Computed values

When orthorhombic CoC2N4H2 (Pnnm, no. 58) is calculated with r2SCAN and HSE06, the static dielectric constant ε0 is 5.6. When melt-quenched amorphous Ge–As–Te (31 at.% Ge, 32 at.% As and 37 at.% Te) is calculated with r2SCAN+rVV10 (remark: a learned potential made the glass; this method failed its lab check; its conductivities tend to be low), the kAF (T = 100 K) is 0.134 W/(m K), the kAF (T = 150 K) is 0.141 W/(m K), the kAF (T = 200 K) is 0.144 W/(m K), the kAF (T = 250 K) is 0.145 W/(m K), the kAF (T = 400 K) is 0.147 W/(m K) and the kAF (T = 500 K) is 0.147 W/(m K). When rhombohedral ordered Mg0.5Hg0.5Br2 (R-3m, no. 166) is calculated with r2SCAN+rVV10, the electron band mass is 0.80 m0. When orthorhombic Na3 S4 U1 (Cmmm, no. 65) is calculated with r2SCAN shifted to the HSE06 gap, the theoretical excess of the optical onset over the energy gap is 0.50 eV, the direct optical absorption onset E_onset at 10 μm⁻¹ is 3.32 eV, the α at 589 nm (direct transitions only) is 0.00 per μm and the photovoltaic efficiency limit of a 0.5 μm film from direct optical transitions is 5.8 %.